Calculated properties

When ordered Sr0.5Ca0.5SiP2 (space group I-4, no. 82) is calculated with r²SCAN, the formation energy relative to the convex hull is 32 meV/atom, the E_coh is 4.15 eV/atom and the mass per unit volume is 2.86 g/cc.

When RhCdRbCl6 (space group P312, no. 149) is calculated with r²SCAN+rVV10, the formation energy relative to the convex hull is 37 meV/atom, the E_coh is 3.16 eV/atom and the mass per unit volume is 3.28 g/cc.

When ReAg3Br7 (space group Cm, no. 8) is calculated with r²SCAN+rVV10, the formation energy relative to the convex hull is 55 meV/atom, the E_coh is 2.91 eV/atom, the mass per unit volume is 5.71 g/cc and the DFT+SOC formation energy is -0.366 eV/atom.

We ran r²SCAN+rVV10 on C10H14ClN5O4 (space group P21/m) and found that its formation energy relative to the convex hull is 163 meV/atom, its E_coh is 4.71 eV/atom and its mass per unit volume is 1.64 g/cc.